HSE12s gives VNi2S6 (C2/m) (remark: another spin order may be lower) a net moment per formula unit of 1.00 μB.
PBEsol gives CoCu3Ni4 (P4/mmm) (remark: another spin order may be lower) a total magnetic moment of 2.93 μB per formula unit.
r2SCAN gives Y3Re7In2 (R-3m) a net moment of 0.00 μB/formula unit.
r2SCAN predicts that AlTaO4 (C2/m) has a total spin moment of 0.00 μB per formula unit.
vdW-DF3-opt2 gives LuIrS (F-43m) a total magnetic moment per formula unit of 0.00 Bohr magnetons.
r2SCAN+D3(BJ) predicts that Rh3Cu2In (P4/mmm) (remark: another spin order may be lower) has a total magnetic moment per formula unit of 1.66 μB.
r2SCAN predicts that Fe7Co4Si5 (Amm2) has a total magnetic moment of 16.07 μB/formula unit.
HSE06 gives Co2FeAl (I4/mmm) a net moment of 5.03 μB/formula unit.
r2SCAN+rVV10 gives V3Te2Se (Pbcm) a magnetic moment of 0.00 μB/formula unit.
HSE06 gives Bi2HfTiO7 (Imma) a magnetic moment of 0.00 μB per formula unit.
r2SCAN predicts that RbHSeO3 (P-1) has a net moment per formula unit of 0.00 μB.
r2SCAN predicts that Li2CrHO2 (Imm2) has a magnetic moment of 0.00 μB/formula unit.